First-principles data

- tetragonal AlInAs2(001) [zincblende (100)]/cubic CdS(100), fit 2: HSE06 (remark: not checked against measurements) barrier height for holes going from the film to the substrate 1.06 eV, barrier height for electrons going from the substrate to the film 0.36 eV